1. tetragonal Al4As2PSb (I-4), on the lattice of Ga4As2PSb: PET-OMAD-S+D3(BJ) (machine-learned potential) lowest zone-center optical phonon frequency (negative if imaginary) 77.31 cm^-1
2. Sc3Pd4Ga (P4/mmm): r2SCAN scandium 3d occupation number per atom 1.7, occupied Sc 3d band center relative to the Fermi level -2.64 eV, palladium 4d occupation number per atom 9.3, occupied Pd 4d band center relative to the Fermi level -3.70 eV, gallium 4s occupation number per atom 1.3, occupied Ga 4s band center relative to the Fermi level -6.78 eV
3. cubic Ag3S4V (P-43m): r2SCAN+rVV10 electric field gradient V_zz at Ag -4.86 ×10²¹ V/m², η_Q(Ag) 0.00, electric field gradient V_zz at V 0.00 ×10²¹ V/m², electric field gradient V_zz at S -0.58 ×10²¹ V/m², η_Q(S) 0.00, S quadrupolar coupling magnitude 0.980 MHz
4. tetragonal CaCoF6Fe (P42nm): r2SCAN+U hull distance 41 meV atom⁻¹, ρ_calc 3.77 g/cc
5. orthorhombic HgNpO4 (Immm): r2SCAN+U cell volume per atom 18.3 Å³/atom
6. tetragonal BaCu9Sn4 (I4/mcm): r2SCAN ⟨q_Bader⟩(Ba) 1.23 e, ⟨q_Bader⟩(Cu) -0.15 e, ⟨q_Bader⟩(Sn) 0.03 e
7. monoclinic Cl2N2S3 (P21): HSE06 calculated E_g 2.31 eV
8. monoclinic KLiPO3F·H2O (P21/c), n-type carriers: r2SCAN + spin-orbit coupling thermoelectric power at 900 K and a carrier density of 1e+18 cm⁻³ -558 μV K⁻¹, thermoelectric power at 900 K and a carrier density of 1e+19 cm⁻³ -361 μV K⁻¹, thermoelectric power at 900 K and a carrier density of 1e+20 cm⁻³ -174 μV K⁻¹
9. tetragonal CdCe2N2Se2 (P42/nmc): r2SCAN ρ_calc 6.57 g/cc, formation energy ΔE_cp relative to the most competing phases 18 meV atom⁻¹, atomization energy per atom 4.94 eV per atom
10. Cs6OSe2 (P-3m1), on the lattice of Cs6OPo2: PBEsol calculated E_g 1.54 eV
11. tetragonal GeTe4Zn2 (I-42m), n-type carriers: HSE06 + spin-orbit coupling thermoelectric power at 300 K and a carrier density of 1e+18 cm⁻³ -397 μV K⁻¹, thermoelectric power at 300 K and a carrier density of 1e+19 cm⁻³ -207 μV K⁻¹, thermoelectric power at 300 K and a carrier density of 1e+20 cm⁻³ -80 μV K⁻¹, thermoelectric power at 300 K and a carrier density of 1e+21 cm⁻³ -32 μV K⁻¹
12. monoclinic C3Mo2Sc2 (C2/m), (001) facet, 10.3 Å film: PBEsol surface energy 2.20 J/m2
13. Nb3AlC2 (P63/mmc): PBEsol bulk modulus K 215 GPa
14. monoclinic C8H12N12 (P21/c): r2SCAN+rVV10 bulk modulus K 15 GPa
15. tetragonal AlIn2Mg9 (P4/mmm): r2SCAN elastic constant C11 73.1 GPa, elastic constant C12 33.3 GPa, elastic constant C13 31.7 GPa, elastic constant C33 73.6 GPa, elastic constant C44 27.0 GPa, elastic constant C66 27.5 GPa
16. triclinic C8H11ClCuN2O3S (P-1): r2SCAN+rVV10 hull distance 224 meV atom⁻¹, atomization energy per atom 4.57 eV per atom, ρ_calc 2.03 g/cc
17. orthorhombic La2PdRh (Amm2): r2SCAN intraband plasma frequency 4.41 eV, v_F,rms 5.66 ×10⁵ m/s, interconnect figure of merit ρλ 14.7 ×10⁻¹⁶ Ω m², lowest Drude plasma frequency 3.96 eV, ω_p,max 4.78 eV, ρ × λ (best axis) 12.7 ×10⁻¹⁶ Ω m²
18. Sr7GeN6 (Pbcn), interstitial N: r2SCAN with HSE06 band edges (remark: further charges may be stable) (+3/+1) defect level above the top of the valence band 0.07 eV, (+3/+1) defect level below the bottom of the conduction band 2.08 eV, (+1/0) defect level above the top of the valence band 1.37 eV, (+1/0) defect level below the bottom of the conduction band 0.79 eV
19. rhombohedral Al4Co2Mn (R-3m), (0001) facet: r2SCAN surface energy 1.92 J/m2
20. orthorhombic Ba2GaIn (Amm2): r2SCAN mean ε2 over 800–2500 nm (interband only, no Drude term) 24
21. monoclinic ClDyO3Ti (C2/m), n-type carriers: HSE06 (remark: The electrons are so heavy that they may hop rather than move in bands, which the calculation assumes) peak τ-scaled power factor σS²/τ at 300 K 8.2 ×10¹⁰ W/(m K² s), peak τ-scaled power factor σS²/τ at 600 K 13 ×10¹⁰ W/(m K² s), peak τ-scaled power factor σS²/τ at 900 K 16 ×10¹⁰ W/(m K² s)
22. ErSb on AlAs(001): r2SCAN γ_int 0.71 J/m2
23. Cs2UI6 (Fm-3m): rMS-RPBEl net spin moment 0.22 μB/atom
24. monoclinic Fe2(SeO3)3·H2O (P21/c): r2SCAN+U hull distance 0.0 meV atom⁻¹, ρ_calc 3.75 g/cc